DFT results

* Sr4Al6CrO16 (#119), electrons as charge carriers: HSE06 + spin-orbit coupling (remark: The electrons are so heavy that they may hop rather than move in bands, which the calculation assumes) S (300 K, doping 1e+18 cm⁻³) -678 μV/K, S (300 K, doping 1e+19 cm⁻³) -479 μV/K, S (300 K, doping 1e+20 cm⁻³) -283 μV/K, S (300 K, doping 1e+21 cm⁻³) -96 μV/K
* monoclinic HfO2 (#14), Al_Hf-In_Hf: r2SCAN (remark: the host may rearrange around Al_Hf–In_Hf(0)) (0/2-) transition level above the valence band 0.72 eV
* AgIn3P2Te2 (P-4m2), (114) surface, ending in In over PTe, from the bulk band edges: HSE06 surface electron affinity χ 4.50 eV
* C12H14N8S2 (C2/c): r2SCAN+rVV10 hull distance 277 meV per atom, E_coh per atom 4.65 eV per atom, density ρ 1.56 g/cc